Task: estimate the GGA-PBEsol result for Al2PAs in P3m1.
Answer: volume of the unit cell 86.49 Å³, number of formula units Z 1 and volume per atom 21.62 Å³

Task: estimate the r²SCAN result for Ge3Pb4C5 in P3m1.
Answer: unit cell volume (12 atoms) 215.4 Å³

Task: estimate the r²SCAN+rVV10 result for Ag2CdGeTe2Se2 in Fmm2.
Answer: cell volume 919.4 Å³ and number of atoms in the cell 32

Q: What does r²SCAN give for Fe3Zn5 in Cmmm?
A: The cell volume (Z = 2) is 205.0 Å³.

Task: estimate the PET-OMat-S (machine-learned potential) result for IrCuAl2 in P4/mmm.
Answer: volume of the unit cell (Z = 1) 54.15 Å³

Task: estimate the PET-OMAD-S (machine-learned potential) result for TiMo2 in Fmmm.
Answer: cell volume (Z = 4) 184.4 Å³

Q: What does revPBE give for BaEu2ZnO5 in Pnma?
A: The unit cell volume is 548.3 Å³ and the number of atoms in the cell is 36.

Q: What does PET-OMat-S (machine-learned potential) give for LuCoTeSe in P3m1 (remark: doubtful: it relaxed to a cell whose proportions differ from the given one's by over 8%)?
A: The unit cell volume is 92.27 Å³ and the number of formula units Z is 1.